Calculated properties

Crystal  Symmetry  Theory  Result
Ta$_{6}$Mo$_{5}$Sb  No. 71  r²SCAN  energy above hull 44 meV/atom; cohesive energy 6.69 eV/atom; states at Fermi level 0.46 per eV per atom; unenhanced Sommerfeld coefficient 13.0 mJ/(mol K²); density 13.64 g/cm³; formation energy with spin-orbit coupling -0.164 eV/atom
SrAu4In4  P42/nmc  r²SCAN  energy above hull 59 meV/atom; cohesive energy 3.23 eV/atom; states at Fermi level 0.38 per eV per atom; unenhanced Sommerfeld coefficient 8.10 mJ/(mol K²); density 10.18 g/cm³; formation energy with spin-orbit coupling -0.449 eV/atom
K$_{2}$LiTlSb$_{2}$  No. 72  r²SCAN+rVV10  energy above hull 0.0 meV/atom; cohesive energy 2.42 eV/atom; states at Fermi level 0.08 per eV per atom; unenhanced Sommerfeld coefficient 1.08 mJ/(mol K²); density 4.61 g/cm³; formation energy with spin-orbit coupling -0.526 eV/atom
La4As2PTe  P2/m  r²SCAN+rVV10  energy above hull 26 meV/atom; cohesive energy 5.49 eV/atom; states at Fermi level 0.27 per eV per atom; unenhanced Sommerfeld coefficient 5.04 mJ/(mol K²); density 5.98 g/cm³; formation energy with spin-orbit coupling -1.859 eV/atom
ScRhPtIn  No. 119  r²SCAN  energy above hull 2 meV/atom; cohesive energy 5.36 eV/atom; states at Fermi level 0.26 per eV per atom; unenhanced Sommerfeld coefficient 2.48 mJ/(mol K²); density 11.3 g/cm³; formation energy with spin-orbit coupling -0.958 eV/atom
Ca2Mg12Au7  P-6  r²SCAN  energy above hull 0.0 meV/atom; cohesive energy 2.88 eV/atom; states at Fermi level 0.40 per eV per atom; unenhanced Sommerfeld coefficient 19.9 mJ/(mol K²); density 6.61 g/cm³; formation energy with spin-orbit coupling -0.580 eV/atom
NpRuSbH$_{2}$  No. 63  r²SCAN  energy above hull 12 meV/atom; cohesive energy 4.09 eV/atom; states at Fermi level 0.37 per eV per atom; unenhanced Sommerfeld coefficient 4.35 mJ/(mol K²); density 10.96 g/cm³; formation energy with spin-orbit coupling -0.482 eV/atom
Mn$_{2}$Au$_{8}$In  No. 12  r²SCAN  energy above hull 25 meV/atom; cohesive energy 3.50 eV/atom; states at Fermi level 0.27 per eV per atom; unenhanced Sommerfeld coefficient 7.0 mJ/(mol K²); density 15.56 g/cm³; formation energy with spin-orbit coupling -0.209 eV/atom
La$_{3}$Y$_{4}$S$_{8}$  No. 12  r²SCAN  energy above hull 41 meV/atom; cohesive energy 5.82 eV/atom; states at Fermi level 0.35 per eV per atom; unenhanced Sommerfeld coefficient 12.6 mJ/(mol K²); density 4.62 g/cm³
ZrTa$_{2}$Ru  No. 71  r²SCAN  energy above hull 68 meV/atom; cohesive energy 7.27 eV/atom; states at Fermi level 0.48 per eV per atom; unenhanced Sommerfeld coefficient 4.48 mJ/(mol K²); density 12.98 g/cm³; formation energy with spin-orbit coupling -0.302 eV/atom
Ti$_{5}$PtSb$_{2}$  No. 140  r²SCAN  energy above hull 9 meV/atom; cohesive energy 4.95 eV/atom; states at Fermi level 0.77 per eV per atom; unenhanced Sommerfeld coefficient 14.48 mJ/(mol K²); density 7.85 g/cm³; formation energy with spin-orbit coupling -0.674 eV/atom
YZrIr4  F-43m  r²SCAN  energy above hull 81 meV/atom; cohesive energy 7.17 eV/atom; states at Fermi level 0.63 per eV per atom; unenhanced Sommerfeld coefficient 8.88 mJ/(mol K²); density 15.18 g/cm³; formation energy with spin-orbit coupling -0.796 eV/atom
LaWC$_{2}$  No. 62  r²SCAN  energy above hull 65 meV/atom; cohesive energy 6.98 eV/atom; states at Fermi level 0.29 per eV per atom; unenhanced Sommerfeld coefficient 2.72 mJ/(mol K²); density 9.61 g/cm³; formation energy with spin-orbit coupling -0.185 eV/atom
HgTl$_{2}$Pb$_{2}$  No. 139  r²SCAN  energy above hull 8 meV/atom; cohesive energy 2.07 eV/atom; states at Fermi level 0.39 per eV per atom; unenhanced Sommerfeld coefficient 4.60 mJ/(mol K²); density 11.38 g/cm³; formation energy with spin-orbit coupling -0.018 eV/atom
LaY2  C2/m  r²SCAN  energy above hull 25 meV/atom; cohesive energy 4.03 eV/atom; states at Fermi level 0.96 per eV per atom; unenhanced Sommerfeld coefficient 6.81 mJ/(mol K²); density 4.94 g/cm³
Ca$_{3}$Pt$_{2}$Sb$_{3}$  No. 63  r²SCAN  energy above hull 25 meV/atom; cohesive energy 4.22 eV/atom; states at Fermi level 0.26 per eV per atom; unenhanced Sommerfeld coefficient 4.80 mJ/(mol K²); density 7.48 g/cm³; formation energy with spin-orbit coupling -1.045 eV/atom
BaCa$_{2}$Ga$_{4}$  No. 71  r²SCAN  energy above hull 35 meV/atom; cohesive energy 3.03 eV/atom; states at Fermi level 0.61 per eV per atom; unenhanced Sommerfeld coefficient 10.08 mJ/(mol K²); density 4.25 g/cm³
Zr$_{2}$TiIr$_{3}$  No. 74  r²SCAN  energy above hull 75 meV/atom; cohesive energy 7.16 eV/atom; states at Fermi level 0.43 per eV per atom; unenhanced Sommerfeld coefficient 6.06 mJ/(mol K²); density 13.43 g/cm³; formation energy with spin-orbit coupling -0.914 eV/atom
Ag$_{2}$SiTe$_{3}$  No. 44  r²SCAN+rVV10  energy above hull 40 meV/atom; cohesive energy 3.16 eV/atom; states at Fermi level 0.12 per eV per atom; unenhanced Sommerfeld coefficient 1.74 mJ/(mol K²); density 5.79 g/cm³; formation energy with spin-orbit coupling -0.038 eV/atom
SmCoGa$_{2}$  No. 65  r²SCAN  energy above hull 67 meV/atom; states at Fermi level 0.53 per eV per atom; unenhanced Sommerfeld coefficient 5.00 mJ/(mol K²); density 7.80 g/cm³; net moment without 4f moments 0.00 μB per formula unit
ScPd$_{6}$Ga  No. 65  r²SCAN  energy above hull 21 meV/atom; cohesive energy 4.60 eV/atom; states at Fermi level 0.46 per eV per atom; unenhanced Sommerfeld coefficient 8.72 mJ/(mol K²); density 10.29 g/cm³
La3Ni2Ag2Si4  Immm  r²SCAN  energy above hull 41 meV/atom; cohesive energy 4.80 eV/atom; states at Fermi level 0.66 per eV per atom; unenhanced Sommerfeld coefficient 17.3 mJ/(mol K²); density 6.46 g/cm³
BaAu$_{2}$Sb$_{2}$  No. 129  r²SCAN+rVV10  energy above hull 0.0 meV/atom; cohesive energy 3.75 eV/atom; states at Fermi level 0.42 per eV per atom; unenhanced Sommerfeld coefficient 4.90 mJ/(mol K²); density 9.75 g/cm³; formation energy with spin-orbit coupling -0.667 eV/atom
Pd4AgS  C2/c  r²SCAN  energy above hull 78 meV/atom; cohesive energy 3.84 eV/atom; states at Fermi level 0.48 per eV per atom; unenhanced Sommerfeld coefficient 6.84 mJ/(mol K²); density 9.80 g/cm³
AgAu$_{2}$Zn  No. 123  r²SCAN  energy above hull 0.0 meV/atom; cohesive energy 2.96 eV/atom; states at Fermi level 0.25 per eV per atom; unenhanced Sommerfeld coefficient 2.40 mJ/(mol K²); density 14.27 g/cm³; formation energy with spin-orbit coupling -0.164 eV/atom
Ba5SrPt3  P2/m  r²SCAN  energy above hull 4 meV/atom; cohesive energy 3.94 eV/atom; states at Fermi level 0.33 per eV per atom; unenhanced Sommerfeld coefficient 7.02 mJ/(mol K²); density 5.88 g/cm³; formation energy with spin-orbit coupling -0.666 eV/atom
GdNi$_{4}$Si  No. 65  r²SCAN  energy above hull 0.0 meV/atom; cohesive energy 5.11 eV/atom; states at Fermi level 0.60 per eV per atom; unenhanced Sommerfeld coefficient 8.52 mJ/(mol K²); density 8.66 g/cm³
CuPdF$_{5}$  No. 15  r²SCAN+rVV10  energy above hull 101 meV/atom; cohesive energy 3.41 eV/atom; states at Fermi level 0.16 per eV per atom; unenhanced Sommerfeld coefficient 2.73 mJ/(mol K²); density 5.09 g/cm³
SrMg$_{2}$Au$_{4}$Zn  No. 166  r²SCAN  energy above hull 72 meV/atom; cohesive energy 3.10 eV/atom; states at Fermi level 0.30 per eV per atom; unenhanced Sommerfeld coefficient 5.60 mJ/(mol K²); density 9.98 g/cm³; formation energy with spin-orbit coupling -0.559 eV/atom
Ca4RhIr  C2/c  r²SCAN  energy above hull 20 meV/atom; cohesive energy 3.83 eV/atom; states at Fermi level 0.39 per eV per atom; unenhanced Sommerfeld coefficient 5.46 mJ/(mol K²); density 4.84 g/cm³; formation energy with spin-orbit coupling -0.322 eV/atom
Mg2Cu6Ga5  Pm-3  r²SCAN  energy above hull 0.0 meV/atom; cohesive energy 3.34 eV/atom; states at Fermi level 0.24 per eV per atom; unenhanced Sommerfeld coefficient 7.5 mJ/(mol K²); density 7.03 g/cm³
WPd$_{2}$Pt$_{2}$  No. 12  r²SCAN  energy above hull 23 meV/atom; cohesive energy 5.71 eV/atom; states at Fermi level 0.70 per eV per atom; unenhanced Sommerfeld coefficient 8.20 mJ/(mol K²); density 17.42 g/cm³; formation energy with spin-orbit coupling -0.195 eV/atom